According to rVV10, monoclinic SnTa2Te5Se (Cm) has a conventional cell volume of 531.8 Å³ and a number of formula units Z of 2. At the DFT (r2SCAN) level, hexagonal SrPdCd (P-6m2) shows a volume of the unit cell of 79.37 Å³ and a number of atoms in the cell of 3.